DFT results

At the DFT (r2SCAN) level, Cu4TlSe3 (P4/mmm) shows an energy above hull of 18 meV/atom, a cohesive energy of 3.40 eV/atom, a states at Fermi level of 0.35 per eV per atom, an unenhanced Sommerfeld coefficient of 6.64 mJ/(mol K²), a density of 7.44 g/cm³ and a formation energy with spin-orbit coupling of -0.221 eV/atom.